Computed values

PET-OMat-S (machine-learned potential) run on Ag2SiTe3 [Cm] finished: unit cell volume = 375.9 Å³, number of atoms in the cell = 12, volume per atom = 31.33 Å³